Simulation summary

At the r2SCAN level, ZnAuGe (F-43m) shows an energy above hull (E_hull) of 97 meV per atom, a cohesive energy per atom of 2.98 eV atom⁻¹, a density of states at the Fermi energy of 0.27 per eV per atom, a bare Sommerfeld coefficient of 1.92 mJ/(mol K²), a density of 9.92 g/cc and a ΔEf with SOC of -0.081 eV atom⁻¹.

At the r2SCAN level, PbAgY (P-62m) shows an energy above hull (E_hull) of 20 meV per atom, a cohesive energy per atom of 3.77 eV atom⁻¹, a density of states at the Fermi energy of 0.13 per eV per atom, a bare Sommerfeld coefficient of 0.93 mJ/(mol K²), a density of 9.09 g/cc and a ΔEf with SOC of -0.515 eV atom⁻¹.

According to r2SCAN, SnTi4Sb2 (I-42d) has an energy above hull (E_hull) of 44 meV per atom, a cohesive energy per atom of 4.34 eV atom⁻¹, a density of states at the Fermi energy of 0.46 per eV per atom, a bare Sommerfeld coefficient of 7.56 mJ/(mol K²), a density of 6.66 g/cc and a ΔEf with SOC of -0.471 eV atom⁻¹.

At the r2SCAN level, Y3Pd2Zn7 (R-3m) shows an energy above hull (E_hull) of 69 meV per atom, a cohesive energy per atom of 3.07 eV atom⁻¹, a density of states at the Fermi energy of 0.55 per eV per atom, a bare Sommerfeld coefficient of 15.6 mJ/(mol K²) and a density of 7.26 g/cc.

According to r2SCAN, MoWZr (Imma) has an energy above hull (E_hull) of 4 meV per atom, a cohesive energy per atom of 6.56 eV atom⁻¹, a density of states at the Fermi energy of 0.46 per eV per atom, a bare Sommerfeld coefficient of 3.24 mJ/(mol K²), a density of 11.17 g/cc and a ΔEf with SOC of -0.120 eV atom⁻¹.

At the r2SCAN level, BiPd2Mg6 (Immm) shows an energy above hull (E_hull) of 90 meV per atom, a cohesive energy per atom of 2.66 eV atom⁻¹, a density of states at the Fermi energy of 0.36 per eV per atom, a bare Sommerfeld coefficient of 7.65 mJ/(mol K²), a density of 4.92 g/cc and a ΔEf with SOC of -0.346 eV atom⁻¹.

According to r2SCAN, RhPtIn2 (P4/mmm) has an energy above hull (E_hull) of 82 meV per atom, a cohesive energy per atom of 4.47 eV atom⁻¹, a density of states at the Fermi energy of 0.37 per eV per atom, a bare Sommerfeld coefficient of 3.48 mJ/(mol K²), a density of 12.83 g/cc and a ΔEf with SOC of -0.467 eV atom⁻¹.

At the r2SCAN level, Rh8MgY3 (R3m) shows an energy above hull (E_hull) of 0.0 meV per atom, a cohesive energy per atom of 5.47 eV atom⁻¹, a density of states at the Fermi energy of 0.56 per eV per atom, a bare Sommerfeld coefficient of 15.7 mJ/(mol K²) and a density of 8.97 g/cc.

According to r2SCAN, AuIrSc2 (P4/mmm) has an energy above hull (E_hull) of 54 meV per atom, a cohesive energy per atom of 5.59 eV atom⁻¹, a density of states at the Fermi energy of 0.47 per eV per atom, a bare Sommerfeld coefficient of 4.44 mJ/(mol K²), a density of 11.11 g/cc and a ΔEf with SOC of -0.950 eV atom⁻¹.

According to r2SCAN, Pt15Pd4Ru (P4/mmm) has an energy above hull (E_hull) of 4 meV per atom, a cohesive energy per atom of 5.42 eV atom⁻¹, a density of states at the Fermi energy of 1.63 per eV per atom, a bare Sommerfeld coefficient of 77.0 mJ/(mol K²), a density of 18.94 g/cc and a ΔEf with SOC of -0.027 eV atom⁻¹.

At the r2SCAN level, Rh4La2Li2B (I4/mmm) shows an energy above hull (E_hull) of 0.0 meV per atom, a cohesive energy per atom of 4.94 eV atom⁻¹, a density of states at the Fermi energy of 0.21 per eV per atom, a bare Sommerfeld coefficient of 4.41 mJ/(mol K²) and a density of 7.96 g/cc.

At the r2SCAN+rVV10 level, InSb2Te (C2/m) shows an energy above hull (E_hull) of 90 meV per atom, a cohesive energy per atom of 2.82 eV atom⁻¹, a density of states at the Fermi energy of 0.36 per eV per atom, a bare Sommerfeld coefficient of 3.40 mJ/(mol K²), a density of 6.81 g/cc and a ΔEf with SOC of -0.128 eV atom⁻¹.